DFT results

CdGaSbS (R3m), neutral Sb vacancy, Sb-rich
functional: r2SCAN+rVV10
energy of formation: 3.16 eV